Formula	Method	Remark	Result
Zr-B-Nb metallic glass (22 at.% B and 11 at.% Nb, balance Zr)	r2SCAN	a learned potential made the glass; this method failed its lab check	thermal conductivity at 100 K 1.92 W/m-K; thermal conductivity at 150 K 2.70 W/m-K; thermal conductivity at 200 K 3.46 W/m-K; thermal conductivity at 250 K 4.22 W/m-K; thermal conductivity at 400 K 6.52 W/m-K; thermal conductivity at 500 K 8.08 W/m-K
amorphous Mg45Ca36Zr19	r2SCAN	a learned potential made the glass; the alloy has partly unmixed; this method failed its lab check	thermal conductivity at 600 K 12.2 W/m-K
a-Ta-N-B (28 at.% N and 22 at.% B, balance Ta)	r2SCAN	a learned potential made the glass; this method failed its lab check	thermal conductivity at 600 K 6.38 W/m-K